DFT results

Y2PdAg (P4/mmm) by WC+SOC -> density of states within about 0.2 eV of the Fermi energy 0.777 states/eV per atom